{"formula": "TiZnIr2", "sg": "P4/mmm", "xc": "PET-OMAD-S (machine-learned potential)", "remark": "doubtful: the cell and its end members may not have kept one structure", "ΔH_mix relative to TiIr3 (Pm-3m) and TiZn3 (Pm-3m) [meV per atom]": -68.56}